Calculated properties

1. gahnite (ZnAl2O4): rigid-ion Morse (force field) cell volume (56 atoms) 522.0 Å³, volume per atom 9.322 Å³
2. Ga2AsN (space group Cm): HISS cell volume (24 atoms) 381.4 Å³, volume per atom 15.89 Å³
3. Zr2BeGeTe (space group Pmmn): r2SCAN+rVV10 cell volume 197.1 Å³, number of formula units Z 2, volume per atom 19.71 Å³
4. La6InGa2 (space group P-62m): GGA-PBEsol cell volume 267.8 Å³, number of formula units Z 1
5. CsCl-type HfN (space group Pm-3m): r²SCAN cell volume (Z = 1) 22.06 Å³, volume per atom 11.03 Å³
6. Zr2VMo2Ir (space group Cmcm): PET-OMAD-S (machine-learned potential) cell volume 404.1 Å³, number of formula units Z 4, volume per atom 16.84 Å³
7. K2TaNbO6 (space group P4mm): GGA-PBE cell volume 132.3 Å³, number of formula units Z 1
8. Zn4S3Se (space group Pm): r²SCAN cell volume 325.5 Å³, number of formula units Z 2, volume per atom 20.34 Å³
9. EuAg (space group Pnma): PET-OMat-S (machine-learned potential) cell volume (Z = 4) 235.8 Å³
10. Mo4Al3 (space group I4/mmm): rSCAN cell volume (14 atoms) 214.2 Å³
11. LaRu2P2 (space group I4/mmm): GGA-PBE cell volume (10 atoms) 177.9 Å³
12. ordered KIn0.5Ga0.5O2 (space group I-4): r²SCAN cell volume (16 atoms) 263.2 Å³